DFT results

Within r²SCAN, CmNiPb [Pnma] is found to have a net moment of 0.00 μB per formula unit.